Computed values

Task: estimate the r2SCAN result for AgInTeS4 (Imma).
Answer: distance to the convex hull 35 meV per atom, atomization energy per atom 3.06 eV/atom, density ρ 4.79 g/cm³ and formation enthalpy with spin-orbit coupling -0.287 eV/atom

Task: estimate the r2SCAN result for Lu2HgO4 (No. 12).
Answer: distance to the convex hull 17 meV per atom, atomization energy per atom 5.78 eV/atom, density ρ 10.39 g/cm³ and formation enthalpy with spin-orbit coupling -2.857 eV/atom